Computed values

RhNiAl2 (P4/mmm, tetragonal)
functional: PBEsol
bulk modulus B_0: 191 GPa

FrSb2S4 (P-1, triclinic)
functional: r2SCAN+rVV10 shifted to the HSE06 gap
long-wavelength refractive index: 2.68
optical dielectric constant: 7.18
index of refraction at 589 nm: 3.01
long-wavelength Δn: 0.399
birefringence Δn at 589 nm: 0.595
direct absorption edge (α = 1 μm⁻¹): 2.43 eV